First-principles data

Formula & Space group & expt. & Functional & Remark & Average electron effective mass [mₑ] \\
\hline
AgCd2GaTe4 & No. 31 & - & r2SCAN+D4 & - & 0.09 \\
NaLiHgSiSe4 & No. 82 & - & HISS & - & 0.20 \\
Bi2Se3 & P31c & Bi2Se3 (trigonal, R-3m): electron mass 0.15 m_e (density-of-states) & r²SCAN & - & 0.25 \\
SrScInBr6 & P-31c & - & r2SCAN+rVV10 & - & 2.60 \\
C15H9Br2NO3 & P-1 & - & r2SCAN+rVV10 & - & 9.20 \\
cadmium orthogermanate & No. 55 & Cd2GeO4 (amorphous): electron mass 0.33 m_e & optPBE-vdW & - & 0.13 \\
C17H10N5O8S4 & P-1 & - & HSE12s & doubtful & 6.43 \\
NaTeO2Cl & No. 11 & - & r²SCAN & - & 0.69 \\